First-principles data

r²SCAN gives Al2MgGeN4 [Pmn2_1, #31] a ρ of 3.89 g cm⁻³, an energy above the convex hull of competing phases of 5 meV/atom and a cohesive energy of 5.17 eV per atom.